| compound | symmetry | case | theory | remark | result |
|---|---|---|---|---|---|
| amorphous LaAlO3 | - | interstitial F atom, ⟨…⟩ over sites | HSE06 | this method missed its lab check; a learned potential made the glass; only 1 of 6 sites gave a value | vertical level above valence band (charge -1 to 0) 0.05 eV; vertical level below conduction band (charge -1 to 0) 5.32 eV |
| YHfPd4Al2 | P-6m2 | - | PBEsol+SOC | - | superconducting gap 0.018 meV; London penetration depth 50 nm; coherence length 4200 nm; Sommerfeld coefficient with phonon enhancement 15 mJ/(K² mol of formula units); states of both spins at Fermi level 0.59 per eV per atom; plasma energy 4.6 eV |
| Au2 Ba1 Mg4 | #136 | - | r2SCAN | - | colour CIELAB (L*) 88; colour CIELAB (a*) -2; colour CIELAB (b*) 2; colour CIELAB (C*) 3 |
| Mn3MoN4 | P4/mmm | - | r2SCAN | - | density 6.31 g/cm³; energy above competing phases 253 meV/atom; cohesive energy 4.67 eV/atom; states at Fermi level 0.33 per eV per atom |